Simulation summary

## BeZrB (Pmma)
r²SCAN results
volume of the unit cell: 70.62 Å³
number of atoms in the cell: 6